DFT results

Nb6C2ON3 [Cm], (001) plane strained biaxially by +2.4% by DFT (PBEsol) → DOS within ~0.4 eV of EF 0.163 states/eV per atom, E_strain 21.93 meV atom⁻¹, average in-plane normal stress (+ tensile, − compressive) 12.35 GPa
NbV2Ga2 [C2/m], neutral Nb vacancy, 30-atom cell by DFT (PBEsol) → DOS within ~0.4 eV of EF 0.793 states/eV per atom
Ta3Nb5As3P5 [P1], Ge at the P position (next to 6 Nb), on 1 of 10 sublattice sites by DFT (PBEsol) → DOS within ~0.4 eV of EF 0.312 states/eV per atom
L12 PdCu3 [Pm-3m], Au substituting for Pd, 1 in 8 by optB88-vdW → DOS within ~0.4 eV of EF 0.321 states/eV per atom
nickel [Fm-3m], substitutional Nb dopant, on 1 of 27 sublattice sites by OFR2 → DOS within ~0.4 eV of EF 1.337 states/eV per atom, spin polarization P close to the Fermi level -57.68 %, max. atomic spin moment ms 0.634 μB
Hf6MnAsP [P-6], spin-unpolarized by DFT-LDA → DOS within ~0.4 eV of EF 0.831 states/eV per atom
L12 VPd3, Rh at the vanadium position, on 1 of 8 sublattice sites by hybrid DFT (HSE06) (remark: doubtful: the cell isn't fully relaxed) → DOS within ~0.4 eV of EF 0.567 states/eV per atom, spin polarization P close to the Fermi level 30.66 %, net spin magnetic moment per cell 16.79 μB, max. atomic spin moment ms 2.243 μB
α-tantalum hemicarbide [P-3m1] by AM05 → DOS within ~0.4 eV of EF 0.297 states/eV per atom